r2SCAN+U+rVV10 run on Cl6LiMnV (P312, no. 149) finished: formation energy = -1.67 eV atom⁻¹
HSEsol run on tetragonal double perovskite O6Sr2WZn finished: calculated minimum direct energy gap = 4.83 eV, crystal density = 7.11 g/cm^3, energy relative to the most stable decomposition products = -12 meV per atom
r2SCAN+rVV10 run on Al2SrZn2 (I4/mmm, no. 139) finished: crystal density = 4.49 g/cm^3, energy relative to the most stable decomposition products = -33 meV per atom, E_coh per atom = 2.89 eV atom⁻¹, density of states at the Fermi level = 0.34 per eV per atom
r2SCAN meta-GGA run on AgI (Fm-3m) finished: formation energy = -0.38 eV atom⁻¹; vs lab value: AgI (phase not stated): formation enthalpy = -61.84 kJ/mol (298 K)